Calculated properties

orthorhombic Ba₂AgNpS₅ [Cmc2₁] was studied in r²SCAN+rVV10, where its volume of the conventional unit cell (Z = 4) equals 937.4 Å³.

SrCdRuO4 [I4mm] was studied in MACE-MPA-0 (machine-learned potential), where its volume of the conventional unit cell equals 190.2 Å³ and its number of atoms in the cell equals 14.

Within SevenNet-l3i5 (machine-learned potential), zinc-blende GaSb [F4̄3m] is found to have a volume of the conventional unit cell of 234.5 Å³ and a number of formula units Z of 4.

Within r²SCAN+rVV10, triclinic RbSbSe₂ [P1̄] is found to have a volume of the conventional unit cell (16 atoms) of 521.8 Å³ and a volume per atom of 32.61 Å³.

orthorhombic NbTi [Cmmm] was studied in DFT (PBEsol), where its volume of the conventional unit cell (4 atoms) equals 67.69 Å³ and its volume per atom equals 16.92 Å³.

Within MACE-MPA-0 (machine-learned potential), tetragonal MgScSi₂ [P4/mmm] is found to have a volume of the conventional unit cell (Z = 1) of 67.82 Å³.

tetragonal BaMgZnSn₂ [I4̄m2] was studied in DFT (r2SCAN), where its volume of the conventional unit cell equals 276.9 Å³ and its number of formula units Z equals 2.

Within DFT (r2SCAN), rhombohedral Bi₃InO₆ [R3̄] is found to have a volume of the conventional unit cell (hexagonal axes) of 993.0 Å³ and a number of formula units Z of 6.

cubic W₂ZnSe₄ [Fd3̄m] was studied in DFT (r2SCAN), where its volume of the conventional unit cell (Z = 8) equals 1169 Å³ and its volume per atom equals 20.87 Å³.

monoclinic Ba₂MgIn₃ [Cm] was studied in DFT (r2SCAN), where its volume of the conventional unit cell equals 396.8 Å³, its number of atoms in the cell equals 12 and its volume per atom equals 33.07 Å³.

TiAgZnAl [Pmmm] was studied in hybrid DFT (HSE06) (remark: doubtful: it relaxed to a cell whose proportions differ from the given one's by over 8%), where its volume of the conventional unit cell (Z = 1) equals 63.89 Å³.

monoclinic RuCo₂Ni₂ [C2/m] was studied in DFT (PBEsol), where its volume of the conventional unit cell (10 atoms) equals 111.7 Å³.

Within hybrid DFT (HSE06), trigonal Mg₃Pd₄Cd₂ [P3̄m1] is found to have a volume of the conventional unit cell (Z = 1) of 152.6 Å³.

Within r²SCAN+U+rVV10, trigonal KSrMnBr₆ [P3̄1c] is found to have a volume of the conventional unit cell (Z = 2) of 613.4 Å³.

Within r²SCANh, BaCa2N2 [P-3m1] is found to have a volume of the conventional unit cell (Z = 1) of 99.65 Å³ and a volume per atom of 19.93 Å³.

orthorhombic Zr₃HfSe₈ [Pmm2] was studied in PBE+D3(BJ), where its volume of the conventional unit cell (12 atoms) equals 309.7 Å³.

CaAu2Cd5 [Immm] was studied in DFT (r2SCAN), where its volume of the conventional unit cell (Z = 2) equals 357.8 Å³.

Within DFT (r2SCAN), BaRuP [P4/nmm] is found to have a volume of the conventional unit cell (6 atoms) of 164.7 Å³ and a volume per atom of 27.44 Å³.

hexagonal Pt₂Si [P6₃/mmc] was studied in AM05, where its volume of the conventional unit cell (6 atoms) equals 86.59 Å³.

Within DFT (r2SCAN), ReWCr10 [P-1] is found to have a volume of the conventional unit cell (12 atoms) of 144.9 Å³.

trigonal LiZr₃Te₆ [P3̄1m] was studied in r²SCAN+rVV10, where its volume of the conventional unit cell equals 287.6 Å³, its number of atoms in the cell equals 10 and its volume per atom equals 28.76 Å³.

Within r²SCAN+rVV10, orthorhombic Ba₂BiScS₅ [Cmc2₁] is found to have a volume of the conventional unit cell of 955.1 Å³ and a number of formula units Z of 4.

cubic Cu₂O [Fm3̄m] was studied in PBE+D4, where its volume of the conventional unit cell (12 atoms) equals 135.6 Å³ and its volume per atom equals 11.30 Å³.

Within DFT (PBEsol), wurtzite MgS [P6₃mc] is found to have a volume of the conventional unit cell of 90.13 Å³, a number of formula units Z of 2 and a volume per atom of 22.53 Å³.

rhombohedral Na₂BaSnCl₆ [R3] was studied in DFT (r2SCAN), where its volume of the conventional unit cell (hexagonal axes) equals 871.1 Å³ and its number of formula units Z equals 3.

tetragonal Ag₃Sn [I4/mmm] was studied in PET-OMat-S (machine-learned potential), where its volume of the conventional unit cell equals 155.6 Å³, its number of atoms in the cell equals 8 and its volume per atom equals 19.45 Å³.

C15 ZrCr₂ [Fd3̄m] was studied in OFR2, where its volume of the conventional unit cell (Z = 8) equals 355.4 Å³.

Within DFT (r2SCAN), hexagonal MgZrAu [P6̄2m] is found to have a volume of the conventional unit cell (Z = 3) of 178.6 Å³.

orthorhombic CsHoZnTe₃ [Cmcm] was studied in vdW-DF3-opt2, where its volume of the conventional unit cell (24 atoms) equals 837.8 Å³.

tetragonal LaPtAl₃ [I4mm] was studied in PET-OMAD-S (machine-learned potential), where its volume of the conventional unit cell (10 atoms) equals 198.7 Å³.

orthorhombic TiNiSi₂ [Pmn2₁] was studied in CHGNet 0.3.0 (machine-learned potential) (remark: doubtful: it relaxed to a cell whose proportions differ from the given one's by over 8%), where its volume of the conventional unit cell (8 atoms) equals 105.9 Å³ and its volume per atom equals 13.24 Å³.

trigonal Cd₂SSe [P3m1] was studied in DFT (LDA), where its volume of the conventional unit cell equals 103.6 Å³ and its number of formula units Z equals 1.